Calculated properties

HSE12s run on rhombohedral PtCu3 (R-3m) finished: unit cell volume (hexagonal axes, Z = 3) = 158.1 Å³